Simulation summary

Cu₃Al in #139
functional: DFT (PBEsol)
cell volume: 95.60 Å³
number of formula units Z: 2
volume per atom: 11.95 Å³

SnPbS₂ in #123
functional: DFT (PBEsol)
unit cell volume: 98.42 Å³
number of atoms in the cell: 4

LuPb₂ in #139
functional: PET-OMat-S (machine-learned potential)
unit cell volume: 172.1 Å³
number of formula units Z: 2

Ba₄In₆O₁₃ in #45
functional: DFT (r2SCAN)
cell volume (Z = 4): 1453 Å³

Lu₂ScGa₉ in #164
functional: PET-MAD-S 1.6 (machine-learned potential)
unit-cell volume (12 atoms): 211.6 Å³

Ca3Y5P4 in R3m
functional: DFT (r2SCAN)
unit cell volume (hexagonal axes, Z = 3): 1067 Å³

ZnBe₃O₄ in #121
functional: DFT (r2SCAN)
unit cell volume (16 atoms): 127.4 Å³
volume per atom: 7.960 Å³

Pd₂HfSn in #123
functional: DFT (r2SCAN)
cell volume V: 73.80 Å³
number of formula units Z: 1

NaLaIn₂I₆ in #146
functional: DFT (PBEsol)
unit cell volume (hexagonal axes, Z = 3): 1292 Å³
volume per atom: 43.06 Å³

Ag₆MnO₄ in #186
functional: DFT (PBEsol)
cell volume V (22 atoms): 322.0 Å³

Au₄AgPd in #12
functional: DFT (r2SCAN)
volume of the conventional unit cell (Z = 2): 204.4 Å³

TaNbOs in #65
functional: DFT (r2SCAN)
volume of the conventional unit cell (Z = 4): 197.6 Å³
volume per atom: 16.47 Å³

AlGa₃Te₁₀ in #8
functional: rev-vdW-DF2
volume of the conventional unit cell: 900.9 Å³
number of atoms in the cell: 28

YZnSn in P63/mmc
functional: DFT (r2SCAN)
unit cell volume (12 atoms): 277.6 Å³

Sr₂Cd₄TlIn in #166
functional: DFT (PBEsol)
volume of the conventional unit cell (hexagonal axes, 24 atoms): 618.3 Å³

CsGaSbH in #156
functional: DFT (PBEsol)
volume of the unit cell (4 atoms): 109.2 Å³
volume per atom: 27.29 Å³